At the r2SCAN+rVV10 level, monoclinic Al2CdI8 [C2/m] shows a ⟨V_Bader⟩(Cd) of 18.8 Å³, a ⟨V_Bader⟩(Al) of 6.8 Å³ and a ⟨V_Bader⟩(I) of 50.5 Å³. At the r2SCAN level, trigonal Ga5O14SiY3 [P3] shows a bulk modulus K of 146 GPa. According to HSE06, orthorhombic F5La3O2 [Pnma] has a computed bandgap of 7.0 eV. At the r2SCAN level, trigonal Co5Te8 [P-3m1] shows an α_V/3 at 300 K (r2SCAN, full QHA) of 13.3 10⁻⁶/K, a fraction of the positive contribution to thermal expansion canceled by modes with negative Grüneisen parameters at 300 K (r2SCAN) of 0.00 % and an absolute difference between the r2SCAN mean linear thermal expansion coefficient at 300 K and 21 × 10⁻⁶/K of 8.6 10⁻⁶/K.